| Crystal | Symmetry | Case | Functional | Refractive index at 589 nm, if that lies below the direct gap | Birefringence at 589 nm, if that lies below the direct gap |
|---|---|---|---|---|---|
| SnCs2P2 | Ibam, #72 | gap: HSE06, wavelength: 589, thickness: 500 | r²SCAN with independent particles and HSE06's gap, at 589 nm | 2.64 | 0.355 |